DFT results

1. rhombohedral Ba2BN2Br (R-3m): r2SCAN unit-cell volume (hexagonal axes) 459.4 Å³, number of formula units Z 3, volume per atom 25.52 Å³
2. monoclinic Ga7BN8 (Pm): r2SCAN volume of the unit cell (16 atoms) 168.8 Å³
3. alpha-CTa2 (P-3m1): PBEsol cell volume V (Z = 1) 40.92 Å³
4. hexagonal SnTa3Te6 (tin tantalum telluride) (P63/mcm): r²SCAN+rVV10 volume of the unit cell (20 atoms) 574.6 Å³, volume per atom 28.73 Å³
5. tetragonal intermetallic Y3Cu2Al (P4/mmm): r2SCAN unit cell volume (6 atoms) 130.3 Å³
6. tetragonal Cd2Sn2Se3Te (P4mm): r2SCAN unit cell volume (8 atoms) 212.2 Å³, volume per atom 26.52 Å³
7. Cd3SnSe4 (I-42m): r2SCAN volume of the unit cell (Z = 2) 496.5 Å³, volume per atom 31.03 Å³
8. tetragonal intermetallic Sc4IrPd3 (P4/mmm): r2SCAN cell volume (Z = 1) 140.2 Å³, volume per atom 17.53 Å³
9. TaNbPt4Al6 (I4/mmm): PBEsol unit cell volume (24 atoms) 361.9 Å³
10. rhombohedral InGa4PAs4 (R3m): r2SCAN conventional cell volume (hexagonal axes) 700.1 Å³, number of atoms in the cell 30
11. rhombohedral Fe4Be23B4 (iron beryllium boride) (R-3m): r2SCAN unit cell volume (hexagonal axes, Z = 3) 702.1 Å³, volume per atom 7.550 Å³
12. monoclinic GaAl5P4As2 (Cm): PET-OMAD-S+D3(BJ) (machine-learned potential) unit cell volume 495.1 Å³, number of formula units Z 2
13. orthorhombic intermetallic HfPd (Cmcm): PET-OMAD-S (machine-learned potential) volume of the unit cell (8 atoms) 144.7 Å³
14. cubic chromium dihydride (Fm-3m): PBEsol (remark: not the ground state) unit cell volume 66.29 Å³, number of atoms in the cell 12
15. CaAg3 (Pm-3m): PBE cell volume V 84.87 Å³, number of atoms in the cell 4, volume per atom 21.22 Å³
16. tetragonal tin tetrafluoride (I4/mmm): PBE+D3 cell volume V 139.9 Å³, number of formula units Z 2, volume per atom 13.99 Å³
17. Na4TaSb3O12 (P-1): SevenNet-0 (machine-learned potential) volume of the conventional unit cell (20 atoms) 237.5 Å³, volume per atom 11.88 Å³
18. hexagonal K2NaAs (potassium sodium arsenide) (P63/mmc): r²SCAN+rVV10 conventional cell volume 253.2 Å³, number of atoms in the cell 8
19. orthorhombic CsCu2VSe4 (cesium copper vanadium selenide) (Ama2): r²SCAN+rVV10 unit cell volume (Z = 4) 827.5 Å³
20. orthorhombic Sc5SbS4 (Immm): r2SCAN unit-cell volume 385.0 Å³, number of formula units Z 2
21. smithsonite (zinc carbonate): LDA unit cell volume (hexagonal axes, Z = 6) 266.9 Å³
22. tetragonal cobalt monoxide (P42/mmc): RPBE+U (remark: doubtful) unit cell volume (Z = 2) 49.30 Å³
23. rhombohedral Hg3CrO6 (mercury chromium oxide) (R3m): r²SCAN+rVV10 conventional cell volume (hexagonal axes, 30 atoms) 453.9 Å³
24. monoclinic intermetallic CrPt5 (Cm): PET-OMat-S (machine-learned potential) cell volume V 182.6 Å³, number of formula units Z 2
25. monoclinic C5FeO5 (C2/c): rev-vdW-DF2 volume of the conventional unit cell 666.1 Å³, number of atoms in the cell 44
26. cubic intermetallic Hf2NbIn (Fm-3m): r²SCAN+rVV10 cell volume V (Z = 4) 325.0 Å³
27. ScPt2Ag (I4/mmm): r2SCAN unit cell volume (8 atoms) 131.8 Å³
28. monoclinic intermetallic Ba8AuSn2 (C2/m): r2SCAN cell volume (22 atoms) 990.4 Å³
29. Ag3Au3Sn2 (R-3m): r2SCAN unit-cell volume (hexagonal axes, 24 atoms) 460.5 Å³
30. Fe4N (P-43m): PET-OMat-S (machine-learned potential) conventional cell volume 54.72 Å³, number of formula units Z 1
31. YCu (Pm-3m): BLYP unit cell volume 43.86 Å³, number of formula units Z 1, volume per atom 21.93 Å³
32. cubic NaKTe (sodium potassium telluride) (F-43m): SevenNet-0 (machine-learned potential) unit cell volume 484.4 Å³, number of atoms in the cell 12, volume per atom 40.37 Å³